First-principles data

Q: What does PBEsol give for VAu [Cmmm]?
A: The cell volume (8 atoms) is 119.9 Å³ and the volume per atom is 14.99 Å³.

Q: What does r²SCAN give for Sr₂Au₁₅Sb₂ [R3̄m]?
A: The cell volume (hexagonal axes) is 1180 Å³ and the number of atoms in the cell is 57.

Task: estimate the MACE-MPA-0 (machine-learned potential) result for Ba₄AsO₆ [R3̄c].
Answer: cell volume (hexagonal axes) 1216 Å³ and number of formula units Z 6

Task: estimate the r²SCAN result for CaSeF [C2/m].
Answer: cell volume 256.4 Å³ and number of formula units Z 4

Task: estimate the vdW-DF3-opt2 result for SbTe₂ [P3̄m1].
Answer: cell volume (12 atoms) 383.9 Å³ and volume per atom 31.99 Å³

Q: What does PBEsol give for antiperovskite Cr₃PtN (remark: not the ground state; doubtful)?
A: The cell volume (Z = 1) is 54.37 Å³ and the volume per atom is 10.87 Å³.

Task: estimate the GFN1-xTB (tight binding) result for ordered AlP₀.₂As₀.₈ [I4̄].
Answer: cell volume (20 atoms) 431.4 Å³

Q: What does r2SCAN+rVV10 give for ThPuCl6 [R-3]?
A: The cell volume (hexagonal axes) is 733.2 Å³ and the number of atoms in the cell is 24.

Task: estimate the PBE+D3 result for GaAlAs₂ [P3m1].
Answer: cell volume 93.36 Å³ and number of formula units Z 1

Q: What does optB86b-vdW give for BaAs₄O₇ [P6/mmm]?
A: The cell volume (12 atoms) is 192.0 Å³.

Task: estimate the LDA result for Al3N2Sb [I-4m2].
Answer: cell volume 183.8 Å³, number of formula units Z 2 and volume per atom 15.31 Å³

Task: estimate the HSE06 result for Sr₂₇O₂₆ [Fm3̄m].
Answer: cell volume (212 atoms) 3731 Å³ and volume per atom 17.60 Å³